* Cs₃KPb₄ (Cmcm): r²SCAN principal EFG component Vzz at the K site -4.35 ×10²¹ V/m², K-site field-gradient asymmetry parameter 0.17, K quadrupolar coupling constant CQ (absolute value) 6.35 MHz, highest ν_NQR(K) 3.19 MHz
* Ba5La3S8 (R-3m), Cs substituting for Ba (site 2 of 3), 1 in 10: GGA-PBEsol substitutional energy 2.0 eV
* Sc₃HfZr₄ (Pmm2): r²SCAN ε2 at 0.5 eV excluding the intraband (Drude) term 62, ε2 at 0.75 eV excluding the intraband (Drude) term 38, ε2 at 1 eV excluding the intraband (Drude) term 28, ε2 at 1.25 eV excluding the intraband (Drude) term 23, ε2 at 1.5 eV excluding the intraband (Drude) term 24, ε2 at 2 eV excluding the intraband (Drude) term 23
* Ti₂GeSi₃ (Pmmn), neutral Va_{Si} defect, site 2b at 0.25 0.75 0.69, Si-rich: r²SCAN defect formation energy without geometry optimisation 0.98 eV, change in net magnetic moment 0.0 μ_B
* Ag₂Ga₂Te₃Se (C2): HSE high-frequency dielectric constant 8.41, refractive index 2.90, birefringence 0.011, below-bandgap Fresnel reflectance 0.237, electronic polarizability 39.0 Å³ per formula unit
* LaYAl₂ (Amm2): r²SCAN NN Al–Al separation 2.65 angstrom, nearest-neighbour Y–Al distance 3.21 angstrom, nearest-neighbour La–Al distance 3.24 angstrom
* ZnSeO₄ (Cmcm): r²SCAN specific heat capacity at constant volume cV (T = 298 K) 0.528 J/g·K
* NiSc₂O₅ (C2/m): PET-MAD, harmonic, on a structure that the potential relaxed and DFT didn't lowest zone-center optical phonon frequency (MLIP, imaginary shown as negative) 184 cm-1, maximum phonon frequency at Γ from a machine-learned interatomic potential (no NAC) 698 cm-1, lowest phonon frequency at cell-doubling wavevectors from a machine-learning potential (negative if imaginary) 80 cm-1, largest imaginary phonon frequency from a machine-learning potential (given as negative, 0 if none) 0 cm-1, maximum phonon frequency (machine-learning potential) 712 cm-1, MLIP-predicted mean phonon wavenumber 406 cm-1
* Sc₂AuGa (Fm3̄m): r²SCAN computed Eg (with SOC) 0.00 eV
* amorphous Y0.8Al0.2O1.5 on Ge: r²SCAN with hybrid band edges (remark: a learned potential made the glass; this method failed its lab check) conduction band offset ΔEc (positive if lower in Ge) 2.698 eV, valence band offset ΔEv (positive if lower in Y₀.₈Al₀.₂O₁.₅) 2.779 eV
* K₂Co(SeO₃)₂ (C2/m): r²SCAN+U heat of formation -1.5 eV atom⁻¹
* BaAuSn₂As (Cmcm): r²SCAN+rVV10 Fermi-level DOS projected onto Ba 5d orbitals (per eV per Ba atom) 0.22, Fermi-level DOS projected onto Au 5d orbitals (per eV per Au atom) 0.046, Fermi-level DOS projected onto Sn 5s orbitals (per eV per Sn atom) 0.066, Fermi-level DOS projected onto Sn 5p orbitals (per eV per Sn atom) 0.30, Fermi-level DOS projected onto As 4s orbitals (per eV per As atom) 0.015, Fermi-level DOS projected onto As 4p orbitals (per eV per As atom) 0.25